First-principles data

BaSr3Bi4O12 [P1, #1] by HSE06 => calculated E_g 1.1 eV